Computed values

Within r2SCAN+rVV10, the rhombohedral CdIn4P4S(11-20) surface (R3m, rhombohedral) (top layer CdIn4P4S, then CdIn4P4S, from the bulk band edges) is found to have a surface electron affinity of 4.46 eV.